Calculations on LaNiOs (Imma) with r²SCAN yield a volume per atom of 17.9 A^3/atom.
Calculations on Cd3SSe4Sn2 (R3m) with HSE yield a volume per atom of 24.2 A^3/atom.